DFT results

La2NiMnO6 (No. 14) | r2SCAN meta-GGA | unit-cell volume: 231.6 Å³ | number of formula units Z: 2
NaSbO2(OH)2 (No. 2) | r2SCAN+rVV10 | unit cell volume (Z = 1): 87.44 Å³ | volume per atom: 10.93 Å³